{"compound": "cadmium cobalt neptunium oxide Cd2CoNpO6", "space_group": "P2_1/c, No. 14", "method": "r2SCAN+U", "valence-band effective DOS at 300 K [cm⁻³]": 5.2e+19, "VB1–VB2 splitting in the spin channel of the VBM [eV]": 0.22, "depth of the opposite-spin valence-band top below the VBM [eV]": 0.20}
{"compound": "palladium hafnium oxide PdHf7O16", "space_group": "P1, No. 1", "system": "(02-3) surface plane", "method": "r2SCAN meta-GGA", "remark": "may be polar", "surface formation energy [J/m^2]": 1.53}
{"compound": "ordered Ba0.5Ca0.5CO3", "space_group": "P2_1/m, No. 11", "method": "r2SCAN meta-GGA", "hole eff. mass (b direction) [m_0]": 1.7, "hole effective mass at 11 degrees from the crystallographic a direction [m_0]": 2.7, "hole effective mass at 11° from the normal to the ab plane [m_0]": 22}
{"compound": "ordered In0.4Ga0.4Al0.2P", "space_group": "Imm2, No. 44", "method": "DFT-LDA", "calculated lowest direct bandgap [eV]": 0.967}
{"compound": "molybdenum aluminum silicide MoAlSi", "space_group": "Fdd2, No. 43", "method": "r2SCAN meta-GGA", "Mo 4d orbital occupancy per atom": 5.6, "band center ε_4d − E_F of occupied Mo states [eV]": -2.52, "Al 3p orbital occupancy per atom": 2.1, "band center ε_3p − E_F of occupied Al states [eV]": -4.31, "Si 3p orbital occupancy per atom": 2.7, "band center ε_3p − E_F of occupied Si states [eV]": -4.02}
{"compound": "KGeO6I", "space_group": "P312, No. 149", "method": "PBEsol+D3(BJ)", "frequency of the lowest Γ-point optical mode (negative values denote imaginary frequencies) [cm^-1]": 118.4, "⟨ε_∞⟩": 3.175, "long-wavelength refractive index n_∞ averaged over polarisation directions": 1.782, "optical anisotropy Δn (n_e − n_o)": -0.292}
{"compound": "ordered LaSn0.5Si0.5", "space_group": "Amm2, No. 38", "method": "r2SCAN meta-GGA", "compression modulus [GPa]": 61}
{"compound": "Ba2La2CoTe2O12", "space_group": "R-3, No. 148", "system": "at 300 kelvin", "method": "r2SCAN+U", "median mean free path of heat carriers [nm]": 31, "median speed of heat-carrying phonons [km/s]": 2.6, "median phonon scattering time for heat-carrying modes [ps]": 9.7}
{"compound": "potassium thulium yttrium oxide K2TmYO4", "space_group": "P2/m, No. 10", "method": "r2SCAN meta-GGA", "electron density-of-states effective mass [m_0]": 0.95, "CB effective density of states at 300 K [cm⁻³]": 2.3e+19, "energy separation to the next conduction band [eV]": 0.05, "hole effective mass [m_0]": 2.1, "density-of-states mass m_d* for holes [m_0]": 4.3, "valence-band effective DOS at 300 K [cm⁻³]": 2.3e+20}
{"compound": "BaTi8S16", "space_group": "P-3m1", "method": "r2SCAN+rVV10", "small-sphere absorption in water over the 400–700 nm range [μm²/μm³]": 16, "small-sphere absorption in water over the 700–1350 nm range [μm²/μm³]": 3.9}
{"compound": "Y2Mo3O12 (yttrium molybdate)", "space_group": "P-42_1m, No. 113", "system": "Mo antisite on the Y site (MoY)", "method": "r2SCAN with HSE06 band edges", "number of unpaired electrons (q = +3)": 0.00, "number of unpaired electrons (q = +2)": 1, "number of unpaired electrons (q = +1)": 2, "number of unpaired electrons (q = 0)": 3}
{"compound": "MgSiAs2 (magnesium silicon arsenide)", "space_group": "Pna2_1, No. 33", "method": "PET-MAD-S 1.6 (machine-learned potential)", "atomic volume [Å3/atom]": 23.6}
{"compound": "Y2Pt9Bi", "space_group": "P4/mmm", "method": "r2SCAN meta-GGA", "11 component of the elastic stiffness tensor in Voigt notation [GPa]": 246, "12 component of the elastic stiffness tensor in Voigt notation [GPa]": 158, "13 component of the elastic stiffness tensor in Voigt notation [GPa]": 156, "33 component of the elastic stiffness tensor in Voigt notation [GPa]": 240, "44 component of the elastic stiffness tensor in Voigt notation [GPa]": 68.5, "66 component of the elastic stiffness tensor in Voigt notation [GPa]": 80.4}
{"compound": "IrB", "space_group": "Cmcm", "method": "r2SCAN meta-GGA", "Ir-5d N(E_F) per eV per Ir atom": 0.13, "B-2p N(E_F) per eV per B atom": 0.052}
{"compound": "Cs-K-Hg-Bi compound Cs2K2HgBi2", "space_group": "R-3m, No. 166", "method": "r2SCAN+rVV10", "average net Bader charge per Cs atom [e]": 0.69, "average net Bader charge per K atom [e]": 0.75, "average net Bader charge per Hg atom [e]": -0.47, "average net Bader charge per Bi atom [e]": -1.20}
{"compound": "zirconium cobalt silicide ZrCoSi3", "space_group": "Cmmm, No. 65", "method": "r2SCAN meta-GGA", "electric field gradient V_zz at Zr [×10²¹ V/m²]": 2.70, "Zr-site field-gradient asymmetry parameter": 0.30, "magnitude of C_Q(Zr) [MHz]": 11.5, "max. NQR freq. (Zr) [MHz]": 3.39, "electric field gradient V_zz at Co [×10²¹ V/m²]": -1.73, "Co-site field-gradient asymmetry parameter": 0.24}
{"compound": "indium chromium fluoride InCr2F6", "space_group": "C2, No. 5", "method": "r2SCAN+U", "mean on-site interatomic force constant (IFC) for In [N/m]": 27, "mean on-site interatomic force constant (IFC) for Cr [N/m]": 329, "mean on-site interatomic force constant (IFC) for F [N/m]": 115}
{"compound": "rock salt lead polonide", "system": "mobile electrons", "method": "r2SCAN + spin-orbit coupling", "remark": "The undoped crystal's own electrons and holes change the coefficient by 10 μV/K or more up to 10²⁰ per cm³ at 300 K, up to 10²⁰ at 600 K and up to 10²⁰ at 900 K, and the second set's often at heavier doping and lower temperature too. Those values, of which some even have their sign reversed, hang on the overlap, and on giving electrons and holes the same relaxation time. r2SCAN can close a real gap. HSE06 gives these bands no gap", "maximum PF/τ at 300 K [×10¹⁰ W/(m K² s)]": 20, "maximum PF/τ at 600 K [×10¹⁰ W/(m K² s)]": 63, "maximum PF/τ at 900 K [×10¹⁰ W/(m K² s)]": 110}
{"compound": "copper cobalt oxide Cu2CoO4", "space_group": "Fd-3m, No. 227", "method": "Boltzmann equation in r2SCAN+U", "remark": "without scattering by electrons or spins", "r2SCAN+U Boltzmann-transport phonon thermal conductivity anisotropy factor (highest/lowest direction) at T = 300 K": 1.00, "minimum over directions of the lattice thermal conductivity κ_l at 300 K from Boltzmann transport using r2SCAN with a Hubbard U correction [W/m-K]": 40.13, "orientation-averaged phonon thermal conductivity at T = 300 K from r²SCAN+U Boltzmann transport calculations [W/m-K]": 40.13, "average κ_lat (r2SCAN+U, 300 K, grain size 50 nm) [W/m-K]": 11.7}
{"compound": "PbSe2 (lead diselenide)", "space_group": "I4/mcm, No. 140", "method": "HSE06 + spin-orbit coupling", "undoped conductivity σ along lattice vector a divided by scattering time τ at 300 K [×10¹⁸ per Ω m s]": 3.0, "undoped conductivity σ along lattice vector a divided by scattering time τ at 600 K [×10¹⁸ per Ω m s]": 4.9, "undoped conductivity σ along lattice vector a divided by scattering time τ at 900 K [×10¹⁸ per Ω m s]": 8.4, "intrinsic c-axis conductivity normalised by the relaxation time τ at 300 K [×10¹⁸ per Ω m s]": 3.6, "intrinsic c-axis conductivity normalised by the relaxation time τ at 600 K [×10¹⁸ per Ω m s]": 5.2, "intrinsic c-axis conductivity normalised by the relaxation time τ at 900 K [×10¹⁸ per Ω m s]": 7.2}
{"compound": "tetradymite-type Bi2Te2Se", "method": "r2SCAN+rVV10", "electron density-of-states effective mass [m_0]": 0.13, "CB effective density of states at 300 K [cm⁻³]": 1.2e+18, "energy separation to the next conduction band [eV]": 0.67, "hole effective mass [m_0]": 0.25, "density-of-states mass m_d* for holes [m_0]": 0.23, "valence-band effective DOS at 300 K [cm⁻³]": 2.8e+18}
{"compound": "lithium tantalum vanadium oxide Li4TaVO6", "space_group": "C2, No. 5", "method": "r2SCAN+U", "⟨V_Bader⟩(Li) [Å^3]": 3.0, "⟨V_Bader⟩(Ta) [Å^3]": 8.8, "⟨V_Bader⟩(V) [Å^3]": 7.7, "⟨V_Bader⟩(O) [Å^3]": 13.6}
{"compound": "Y8Si11", "space_group": "Imm2", "system": "(011) surface", "method": "r2SCAN meta-GGA", "surface formation energy [J/m^2]": 1.14}
{"compound": "NaCaFe2Cl8", "space_group": "P-1", "method": "r2SCAN+U+rVV10", "electron mass parallel to the c-axis [m_0]": 6.3, "effective mass of electrons (16° from the normal to the a–c plane) [m_0]": 34}